Simulation summary

- Hg3CdS4 in I-42m: HSE06 + SOC Seebeck coefficient along a at zero doping and T = 600 K -484 uV/K, Seebeck coefficient along a at zero doping and T = 900 K -301 uV/K, Sc (undoped, 600 K) -486 uV/K, Sc (undoped, 900 K) -303 uV/K
- AlP₃Si in Pnma: HSE06 + SOC Seebeck coefficient along a at zero doping and T = 600 K -147 uV/K, Seebeck coefficient along a at zero doping and T = 900 K -111 uV/K, undoped thermopower at 600 K with ∇T along b -787 uV/K, undoped thermopower at 900 K with ∇T along b -588 uV/K, Sc (undoped, 600 K) 186 uV/K, Sc (undoped, 900 K) 175 uV/K